Simulation summary

Formula; Space group; Theory; Remark; Result
monoclinic Cr(BF4)F; C2/c; r²SCAN+U; -; volume of the unit cell (28 atoms) 383.9 Å³
ZrCu2Al4; P21/m; r2SCAN; -; "unit cell volume 214.5 Å³; number of formula units Z 2"
monoclinic nickel gold indium oxide NiAu2InO6; C2/c; r²SCAN+U; -; "cell volume V 474.4 Å³; number of formula units Z 4"
tetragonal intermetallic Y2AuPt3; P4mm; PBEsol; -; "unit-cell volume 114.3 Å³; number of formula units Z 1; volume per atom 19.06 Å³"
monoclinic AgSnZnMnSe4; C2; HSE06; -; unit cell volume (16 atoms) 434.8 Å³
orthorhombic tungsten boride W3B; Pnma; PBE; -; "volume of the unit cell 216.0 Å³; number of atoms in the cell 16"
cubic francium sodium thallium fluoride Fr2NaTlF6; Fm-3m; HSE06; -; "unit-cell volume 775.8 Å³; number of formula units Z 4; volume per atom 19.40 Å³"
Sr2FeO3Cl; P4/nmm; r²SCAN+D3(BJ); -; "volume of the unit cell 219.5 Å³; number of atoms in the cell 14"
monoclinic SiTeS; P21/c; r²SCAN+rVV10; -; "volume of the conventional unit cell 349.6 Å³; number of atoms in the cell 12"
Ti2CuAl3; Cmmm; PBEsol; -; "unit cell volume (Z = 2) 178.0 Å³; volume per atom 14.83 Å³"
Mo2TaSe2Te4; P3m1; rev-vdW-DF2; -; cell volume (Z = 1) 224.1 Å³
tetragonal Ga2CS; I-42d; r2SCAN; -; conventional cell volume (Z = 4) 252.3 Å³
tetragonal silver scandium telluride AgScTe2; P-421m; r2SCAN; -; unit cell volume (8 atoms) 215.3 Å³
triclinic gallium tin osmium fluoride Ga7Sn8OsF40; P-1; r2SCAN; -; unit cell volume (56 atoms) 783.4 Å³
Bi2ZnB2O7; P-421m; r²SCAN+rVV10; -; "volume of the conventional unit cell 273.4 Å³; number of formula units Z 2; volume per atom 11.39 Å³"
orthorhombic intermetallic Fe5MnPd4; Cmmm; MACE-MPA-0 (machine-learned potential); -; unit cell volume (Z = 2) 274.4 Å³
orthorhombic In5AsP2SO2; Pmm2; r2SCAN; -; "cell volume 275.3 Å³; number of formula units Z 1"
Y2ScGaN4; R-3m; PBEsol; -; unit cell volume (hexagonal axes, 24 atoms) 294.3 Å³
zinc blende Si0.5Ge0.5; F-43m; PBE; -; "unit cell volume (8 atoms) 175.4 Å³; volume per atom 21.92 Å³"
LiInSe2; R-3m; PBEsol+D3; -; unit-cell volume (hexagonal axes, 12 atoms) 249.2 Å³
monoclinic ordered Ba2CaSn0.5Ge0.5Te4; C2/m; SevenNet-0 (machine-learned potential); -; "volume of the unit cell (32 atoms) 1201 Å³; volume per atom 37.53 Å³"
NiWO4; P2/c; SevenNet-0 (machine-learned potential); not the ground state; "unit cell volume (Z = 2) 134.6 Å³; volume per atom 11.22 Å³"
trigonal europium magnesium copper phosphide Eu3Mg2Cu2P4; P-3m1; MACE-MPA-0 (machine-learned potential); -; "volume of the conventional unit cell 226.6 Å³; number of atoms in the cell 11"
Cs2HgSe2; Pbam; r²SCAN+rVV10; -; "cell volume 399.5 Å³; number of atoms in the cell 10"
tetragonal strontium calcium fluoride SrCaF4; P4/mmm; r2SCAN; -; "unit cell volume 89.11 Å³; number of formula units Z 1"
rhombohedral ordered In0.5Ga0.5As0.5Sb0.5; R3m; PBE; -; "unit-cell volume (hexagonal axes, 12 atoms) 361.1 Å³; volume per atom 30.09 Å³"
Nb2CSe2; P-3m1; r²SCAN+D3(BJ); -; "volume of the conventional unit cell 86.05 Å³; number of atoms in the cell 5; volume per atom 17.21 Å³"
Ta3N2; R-3m; r²SCAN+rVV10; -; "cell volume V (hexagonal axes, 15 atoms) 183.0 Å³; volume per atom 12.20 Å³"
tetragonal intermetallic Ba2ZnCd; P4/mmm; LAK; -; "cell volume 157.1 Å³; number of formula units Z 1"
tetragonal intermetallic IrPtNi2Al4; I4mm; MACE-MPA-0 (machine-learned potential); -; "cell volume 212.5 Å³; number of formula units Z 2"
trigonal intermetallic Zr2Co3Sn; P-3m1; r2SCAN; -; "unit-cell volume 94.98 Å³; number of atoms in the cell 6"
hexagonal intermetallic HfAg2; P6/mmm; PBEsol; -; "volume of the conventional unit cell (3 atoms) 53.44 Å³; volume per atom 17.81 Å³"